Calculations on Ga on Te's site in TeSO4 (Cc) with r²SCAN, against HSE06's band edges yield a peak of the defect's emission of 1.54 eV and a defect's classical barrier to capture of 0.41 eV.